Computed values

YPt7Sn2P2 (I4/mmm) by r²SCAN -> wavelength of the reflectance dip 700 nm, reflectance at the dip minimum 50 %
Pd4SiGe (Imma) by HSE06 -> average volume per atom 14.9 Å³/atom
CoNiCuGe2 (Pmma) by r²SCAN -> bulk modulus B 156 GPa
CeMg2H7 (P41212) by r²SCAN -> nearest-neighbour bond length d(Mg–H) 1.91 Å, nearest-neighbour bond length d(Ce–H) 2.33 Å
Eu2(C2O4)(HPO3)2·4H2O (P-1) by r²SCAN -> elastic stiffness constant C24 5.1 GPa, elastic stiffness constant C25 3.6 GPa, elastic stiffness constant C26 -12.8 GPa, elastic stiffness constant C34 4.6 GPa, elastic stiffness constant C35 12.2 GPa, elastic stiffness constant C36 -2.6 GPa
Tl2Cu3RuF12 (C2/m) by r²SCAN+U -> calculated energy gap 0.72 eV
Ca3BiN (P63/mmc) by HSE06 -> calculated direct gap Eg^dir 0.93 eV, calculated Eg^SOC 0.62 eV, calculated smallest direct gap including spin–orbit coupling (SOC) 0.62 eV
TiV2 (103) surface (I4/mmm) by GGA-PBEsol -> WF 4.72 eV
YAgSn2S4 (P2/m), +1% uniaxial strain along [001] by GGA-PBEsol -> lowest Γ-point phonon frequency excluding acoustic modes (imaginary reported as negative) -31.86 cm^-1
FeSi-type ruthenium monosilicide, gallium substituting for silicon (Ga_Si) by r²SCAN with HSE06 band edges -> trap level Et − Ev (0/−) 0.01 eV, trap depth Ec − Et (0/−) 0.73 eV
AgMnZrS4 (Imma) by r²SCAN -> ΔHf -1.12 eV/atom
interstitial F atom at the GaAs-on-Ge(001) interface, 1.55×10¹⁴ per cm² by HSE06 -> energy of the interstitial configuration in the interior of germanium, measured from the primary interface site 0.50 eV, energy change on moving from the main interface site to an interstitial site in the interface 0.00 eV, interstitial site energy in the bulk-like region of GaAs, referenced to the main interfacial site 0.30 eV
HgCd3Te4 (I-42m), hole carriers by HSE06 + spin-orbit coupling -> absolute Seebeck coefficient S(T = 300 K) at doping level N = 1e+18 cm⁻³ 454 uV/K, absolute Seebeck coefficient S(T = 300 K) at doping level N = 1e+19 cm⁻³ 260 uV/K, absolute Seebeck coefficient S(T = 300 K) at doping level N = 1e+20 cm⁻³ 98 uV/K, absolute Seebeck coefficient S(T = 300 K) at doping level N = 1e+21 cm⁻³ 28 uV/K
Dy(NO3)3 (P21/c) by HSE06 (remark: 4f levels left out) -> calculated direct gap Eg^dir 5.35 eV
mercury monoxide (HgO) (P3221), +1.5% biaxial strain in the (11-20) plane by r²SCAN+D3(BJ) -> lowest Γ-point phonon frequency excluding acoustic modes (imaginary reported as negative) 37.56 cm^-1
NaBeAs (P63/mmc), hole carriers by r²SCAN + spin-orbit coupling -> (PF/τ)_max (300 K) 9.6 ×10¹⁰ W/(m K² s), (PF/τ)_max (600 K) 32 ×10¹⁰ W/(m K² s), (PF/τ)_max (900 K) 62 ×10¹⁰ W/(m K² s)